tetragonal BaGe₂NiSn (#107) by DFT-HSE06 -> heat of formation -0.4 eV atom⁻¹
trigonal Cu₁₈EuGa₇HfIn₉O₃₆ (#156) by DFT-r2SCAN -> heat of formation -1.5 eV atom⁻¹
monoclinic Br₆K₂SnTl (#14) by r2SCAN+rVV10 -> heat of formation -1.3 eV atom⁻¹
trigonal IMnO₆Tl (#149) by DFT-r2SCAN -> heat of formation -1.0 eV atom⁻¹